Computed values

When HfCoP (P-62m) is calculated with PBEsol, the calculated bandgap is 0.00 eV.

When RaPbCl<sub>4</sub> (P4/mmm) is calculated with r2SCAN+rVV10, the conduction-band effective mass is 0.46 m0.

When Mo<sub>4</sub>MnGaSe<sub>8</sub> (F-43m) (ε<sub>biax</sub> = -2% in the (111) plane) is calculated with PBEsol, the calculated bandgap is 0.00 eV.

We ran r2SCAN+rVV10 on Ag<sub>2</sub>HgSiSe<sub>3</sub>S (Cm) and found that its enthalpy of formation is -0.32 eV atom⁻¹.